First-principles data

ordered Ga1.5Al0.5O3 [R-3, #148], at 300 K; r2SCAN; κ_lat (a axis): 12 W/m-K; b-direction phonon thermal conductivity kph: 12 W/m-K; c-axis lattice thermal conductivity: 15 W/m-K
ZnGeO3 (zinc metagermanate) [C2/c, #15], at 600 K; r2SCAN; lattice thermal conductivity: 2.3 W/m-K; κL (isotopically pure): 2.3 W/m-K; κL at 100 nm grain size: 2.0 W/m-K; lattice thermal diffusivity: 0.69 mm²/s; heat capacity at constant volume (Cv): 3.39 MJ/(m³ K); heat-capacity-weighted anharmonic linewidth-to-frequency ratio in percent: 5.8